We ran an optimally tuned hybrid (PBE-based) on triclinic ZrSCl6 (space group P-1) and found that its tuned SR EXX fraction is 50.5 % and its Wannier function spread (tuning orbital) is 4.84 Å².